Calculated properties

| Crystal | Symmetry | Case | Functional | Remark | Result |
|---|---|---|---|---|---|
| MgCrSi2O6 | C2/c | - | r²SCAN+SOC | - | magnetocrystalline anisotropy constant 0.17 MJ/m³; E$_{MAE}$ 0.11 meV per magnetic atom |
| Y3CuSnS7 | P63 | - | DFT-PBEsol | - | volume per atom 20.5 A^3/atom |
| MgZrTi$_2$C | P4/mmm | - | DFT (r2SCAN) | - | interband imaginary permittivity ε″ at 0.5 eV 33; interband imaginary permittivity ε″ at 0.75 eV 23; interband imaginary permittivity ε″ at 1 eV 28; interband imaginary permittivity ε″ at 1.25 eV 23; interband imaginary permittivity ε″ at 1.5 eV 22; interband imaginary permittivity ε″ at 2 eV 20 |
| Sc4Rh2Pd | R-3m | - | DFT (r2SCAN) | - | Sc–Rh nearest-neighbor distance 2.74 angstrom; Sc–Pd nearest-neighbor distance 2.81 angstrom |
| B-Nb2O5 | C2/c | O vacancy, site 8f at 0.11 0.45 0.97 | hybrid DFT (HSE06) | further charges may be stable | (1+/2+) defect level above the top of the valence band 3.46 eV; (1+/2+) defect level below the bottom of the conduction band 0.63 eV |
| Be$_2$Zr | Cmmm | - | hybrid DFT (HSE06) | - | DOS within ~0.4 eV of E$_F$ 0.491 states/eV per atom |
| LaFI$_2$ | P6$_3$/mmc | nanosheet, 2 monolayers | r²SCAN+D3(BJ) | - | cleavage energy 0.21 J/m^2 |
| VNi$_9$Si$_2$ | P4/mmm | - | DFT (r2SCAN) | - | number of electrons in occupied 3d states per V atom 3.9; centroid of the occupied V 3d PDOS (E$_F$ = 0) -3.11 eV; number of electrons in occupied 3d states per Ni atom 8.9; centroid of the occupied Ni 3d PDOS (E$_F$ = 0) -2.47 eV; number of electrons in occupied 3p states per Si atom 3.1; centroid of the occupied Si 3p PDOS (E$_F$ = 0) -5.31 eV |
| Cs$_2$NiWS$_4$ | Fddd | - | r²SCAN+rVV10 | - | ΔE$_{hull}$ 0.0 meV per atom; atomization energy per atom 4.49 eV/atom; ρ 4.65 g/cm^3; energy of formation including the spin-orbit interaction -1.083 eV/atom |
| C$_8$H$_{20}$N$_2$NiO$_6$ | P2$_1$/c | - | hybrid DFT (HSE06) | - | theoretical E$_g$ 5.30 eV |
| BaIn$_2$Te$_4$ | Cccm | - | perturbation theory (r²SCAN) | - | ε$_{inf}$ specified in the AMSET settings 7.5 |
| Ru$_2$Al$_3$ | I4/mmm | - | DFT (r2SCAN) | - | average Bader charge of Ru -2.87 e; average Bader charge of Al 1.91 e |